crystal  symmetry  method  result
trigonal Mg6RhAu2  P-3m1  r2SCAN  occupation n_4d per Rh atom 9.0; Rh 4d-band center vs. E_F (occupied states) -1.93 eV; occupation n_5d per Au atom 9.8; Au 5d-band center vs. E_F (occupied states) -5.27 eV
monoclinic Nd2Ni5B4  C2/m  r2SCAN  colour parameter L* 75; a* 3; b* value 2; C* 3
rhombohedral LaYPd4Sn2  R-3m  r2SCAN  width of the hyperbolic region 0.00 eV; average interband ε₂ between 800 and 2500 nm 19
VNi4Pt3  I4/mmm  r2SCAN  volume-normalized absorption cross section of a small nanosphere in water (400–700 nm) 10 μm²/μm³; volume-normalized absorption cross section of a small nanosphere in water (700–1350 nm) 2.6 μm²/μm³